Computed values

When Ti₂RuAl₂ (No. 160) is calculated with PBEsol, the average volume per atom is 16 Å³ per atom.
We ran r2SCAN on WFe₄Al₅ (No. 123) and found that its average volume per atom is 13 Å³ per atom.
We ran SevenNet-0 (machine-learned potential) on LaGaH₄F₂ (No. 139) and found that its average volume per atom is 17 Å³ per atom.
We ran N12 on WMo₆ (No. 166) and found that its average volume per atom is 16 Å³ per atom.